Formula, Space group, Functional, λ at the reflectance dip [nm], Reflectivity at the dip wavelength [%]
ordered AuGa1.5Al0.5, P-4m2, r²SCAN, 580, 49
Ba2GaAl4Ge3, P-4m2, r²SCAN, 690, 53